Computed values

Crystal	Theory	Conventional cell volume (4 atoms) [Å³]	Volume per atom [Å³]
Ir	r2SCAN+D4	56.40	14.10